Computed values

Compound  Space group  Method  Remark  Result
VZnGa2  P4/mmm  AM05  -  unit cell volume 55.40 Å³; number of atoms in the cell 4
B5Al3P5As3  P3m1  r2SCAN  -  unit cell volume (Z = 1) 249.3 Å³
OsAl31  Pm-3m  r2SCAN  -  conventional cell volume (32 atoms) 504.3 Å³
Cr3Si  Pm-3n  PET-OMat-S (machine-learned potential)  -  volume of the unit cell (Z = 2) 91.96 Å³
Rb2MnZrSe4  Fddd  r2SCAN+rVV10  -  unit cell volume 2131 Å³; number of formula units Z 8
5H-BaCrO3  P-3m1  SevenNet-0 (machine-learned potential)  not the ground state  cell volume 335.7 Å³; number of formula units Z 5
Pd8SbP2  C2/m  PET-OMAD-S (machine-learned potential)  -  cell volume 330.7 Å³; number of formula units Z 2; volume per atom 15.03 Å³
NaIn3Cl4  Pmn21  r2SCAN+rVV10  -  conventional cell volume (16 atoms) 488.3 Å³
Cu8Zn16Al8TeS31  Cm  B3LYP  -  unit cell volume 2605 Å³; number of formula units Z 2
Th4Pd15Tl  P4/m  r2SCAN  -  conventional cell volume 361.0 Å³; number of formula units Z 1
grattarolaite (Fe3PO7)  R3m  PET-OMat-S (machine-learned potential)  not the ground state  conventional cell volume (hexagonal axes) 400.6 Å³; number of atoms in the cell 33
CsZn4Bi3  P4/mmm  HSE06  -  unit cell volume 243.0 Å³; number of atoms in the cell 8
RuPtO4  Cmmm  PBEsol  -  unit-cell volume 127.0 Å³; number of formula units Z 2
HgGe3Si4As2  C2  r2SCAN+rVV10  -  unit cell volume 444.6 Å³; number of formula units Z 2; volume per atom 22.23 Å³
Ag3VO4  Pnma  HSEsol  -  unit cell volume (Z = 4) 476.8 Å³
La4CoZn3  P4/mmm  r2SCAN  -  conventional cell volume 205.1 Å³; number of formula units Z 1
Y3ScSi3  Pnma  r2SCAN  -  unit-cell volume 1247 Å³; number of formula units Z 8; volume per atom 22.26 Å³
Zn2GeTe4  I-4  HSEsol  -  unit cell volume (14 atoms) 407.7 Å³; volume per atom 29.12 Å³
Zn4Pt2InAl  P-6m2  SG4  -  unit-cell volume 130.3 Å³; number of formula units Z 1
ZnTa2N4  Fd-3m  r2SCAN  -  unit-cell volume 663.4 Å³; number of formula units Z 8
TiMo2SiC4  P3m1  PBEsol  -  unit cell volume (Z = 1) 96.80 Å³
wurtzite MgTe  P63mc  PBEsol  -  volume of the unit cell (Z = 2) 133.3 Å³
SbScS2Te  Imm2  PBE  -  cell volume V (20 atoms) 645.3 Å³; volume per atom 32.26 Å³
EuPdRuGe2  I-4m2  PBEsol  -  unit cell volume 180.4 Å³; number of formula units Z 2